compound, symmetry, method, remark, M_tot per f.u. [μB]
LiMnIrO6, P-31m, vdW-DF2, another spin order may be lower, 1.89
Eu2MnH6, P-3m1, HSE06, another spin order may be lower, 15.00
hexagonal Ga2Ge7, P6_3/mmc, r2SCAN, -, 0.00
K2AuIn, Cmcm, r2SCAN, -, 0.00
double perovskite Ba2IrO6Y, -, r2SCAN, -, 2.0
L12 CoNi3, Pm-3m, LDA, -, 3.52
Mo3MnIr4, Cmmm, r2SCAN, doubtful; another spin order may be lower, 2.14
Y5As4Se, I4/m, r2SCAN, -, 0.00
hexagonal Sn3Zr5, P6_3/mcm, r2SCAN, -, 0.00
trigonal CuF6LiSr, P312, HISS, -, 2.00
tetragonal AgCuHgSe4Si, I-4, HSE06+D3, -, 0.00
cubic Al17Cr12, I-43m, r2SCAN, -, 0.00